DFT results

crystal & space group & theory & result \\
\hline
orthorhombic LiYbBi & Pnma, orthorhombic & r2SCAN+rVV10 & states at the Fermi level per eV per atom of its element (Yb 5d) 0.11; states at the Fermi level per eV per atom of its element (Yb 4f) 0.50; states at the Fermi level per eV per atom of its element (Bi 6s) 0.002; states at the Fermi level per eV per atom of its element (Bi 6p) 0.035 \\
BaIrSn3 & I4mm & r2SCAN & mean interband ε2 from 800 to 2500 nm 35 \\